First-principles data

Formula; Space group; Theory; Formation energy relative to the convex hull [meV per atom]; Crystal binding energy relative to isolated atoms [eV per atom]; Total DOS at the Fermi energy [per eV per atom]; γ_bare [mJ/(mol K²)]; Density ρ [g cm⁻³]
Ti3GaC; #221; DFT-r2SCAN; 54; 5.61; 0.56; 6.60; 5.25